Calculations on the (001) facet of Ge1 In2 Se1 (space group I-42d) (terminated by a half-occupied layer of In, with GeSe beneath) with r2SCAN+rVV10 yield an out-of-plane displacement of outer indium atoms (positive away from the slab centre) of -1.25 Å.
With rev-vdW-DF2, we obtain for Pt1 Sb1 Te1 (space group P3m1) an average volume per atom of 25 Å³ per atom.
With r2SCAN+D3(BJ), we obtain for O9 Se4 (space group R-3) (-2% biaxial strain in the (0001) plane) (remark: without LO-TO splitting) a highest-frequency Γ mode without LO–TO splitting of 811 cm^-1.
Calculations on Br3 Ca2 Sb1 Yb1 (space group P4/mmm) with r2SCAN+rVV10 yield an electron effective mass m* of 0.40 m_0.
Calculations on O6 Sb2 Ti1 Zn1 (space group Pm) with r2SCAN shifted to the HSE06 gap yield a zero-frequency electronic refractive index of 2.15, an electronic contribution to the dielectric constant of 4.64, a refractive index n (λ = 589 nm) of 2.23, a zero-frequency electronic birefringence Δn(0) of 0.139, a birefringence Δn at 589 nm of 0.163 and an Abbe number V_d of 21.
With r2SCAN+rVV10, we obtain for an orthorhombic Ba5Sb4(100)/half-Heusler DyNiSb(100) junction a W_sep of 1.36 J m⁻², a shortest distance across the interface of 2.56 Å and an interfacial dipole of 0.375 eV.
Calculations on Bi2 Ga1 O5 (space group C2/c) with DFT (r2SCAN) (remark: has imaginary modes; may be too low, without LO-TO splitting) yield a max. phonon frequency of 718 cm^-1.
Calculations on O8 Ta3 (space group Pmma) with DFT (r2SCAN) yield a net spin magnetisation including spin-orbit coupling of 0.99 μB per formula unit.
Calculations on Ag2Ni3F8 (space group C2/m) (at 300 K) with r2SCAN+U yield a cubic-to-harmonic force ratio in percent at classical thermal displacements of 24, a percentage contribution of four-phonon processes to the scattering of heat-carrying phonons of 12 and a percentage of lattice thermal conductivity from wave-like tunnelling of 16.
With r2SCAN with spin–orbit coupling, we obtain for holes in SrLaAgTe2S (space group Cmcm) a Seebeck coefficient at 300 K and a carrier concentration of 1e+18 cm⁻³ of 436 μV K⁻¹, a Seebeck coefficient at 300 K and a carrier concentration of 1e+19 cm⁻³ of 248 μV K⁻¹, a Seebeck coefficient at 300 K and a carrier concentration of 1e+20 cm⁻³ of 118 μV K⁻¹ and a Seebeck coefficient at 300 K and a carrier concentration of 1e+21 cm⁻³ of 35 μV K⁻¹.
Calculations on Na3Sr4AgTe4F4 (space group P-42m) with r2SCAN+rVV10 yield a net magnetization of 0.0 μB per atom.
Calculations on Ho2Al (space group Pnma) with DFT (r2SCAN) yield an average Bader volume of Ho of 21.3 Å³ and an average Bader volume of Al of 34.6 Å³.
With DFT (r2SCAN), we obtain for As1 O3 Sr1 (space group P1) an average volume per atom of 17 Å³ per atom.
Calculations on At2 F1 Rb1 (space group P4/mmm) with r2SCAN+rVV10 yield an energy above the convex hull of 85 meV atom⁻¹, a mass density of 5.95 g/cm³ and a formation energy with SOC of -1.344 eV atom⁻¹.
Calculations on NaCoRh2O5 (space group Cmcm) with r2SCAN+U yield a largest atomic magnetic moment of 2.51 μ_B, a volume magnetization μ_0M of 0.12 T and a FM stabilisation energy against the most favourable competing order of -13 meV per magnetic atom.
Calculations on N6 Sr1 Zr4 (space group Cmcm) (at 600 K) with DFT (r2SCAN) yield a median v_g of heat-carrying phonons along the κ_max direction of 2.7 km s⁻¹ and a median lifetime of phonons carrying heat along the best-conducting direction of 2.3 ps.